DFT results

Ba7O4I6 (C2/m); r2SCAN+rVV10; cell volume (Z = 2) 1215 Å³
InNbF3 (Pm-3m); DFT (r2SCAN); volume of the unit cell (Z = 1) 79.15 Å³
PdPtFeMn (Pmmm); DFT-PBEsol (remark: not the ground state); unit cell volume (Z = 1) 54.81 Å³
Bi2Sr9Te6 (Cmcm); r2SCAN+rVV10; volume of the unit cell (68 atoms) 2655 Å³
K2RbTeH (P4/mmm); DFT (r2SCAN); volume of the conventional unit cell (5 atoms) 160.9 Å³
RuSi2 (Fm-3m); r2SCAN+rVV10; cell volume V 179.2 Å³; number of atoms in the cell 12
CuPt-ordered GaInP2 (R3m); PET-OMAD-S (machine-learned potential); volume of the conventional unit cell (hexagonal axes) 272.9 Å³; number of atoms in the cell 12; volume per atom 22.74 Å³
YCrB2O6 (R-3); r2SCAN+U+rVV10; unit cell volume (hexagonal axes, Z = 3) 303.3 Å³